r²SCAN+rVV10 gives C13H9NO5 (P-1) a calculated Eg (direct) of 2.81 eV.
r²SCAN predicts that Y3Rh2AgIn3 (P-62m) has a DOS at EF of 0.64 per eV per atom.
MEAM (force field) predicts that CrCo5 (Cm) has a mean atomic volume of 11.1 A^3/atom.
r²SCAN + SOC predicts that CoPd4Au (Pmmm) has a total spin magnetisation (μ₀M_spin) of 0.42 T.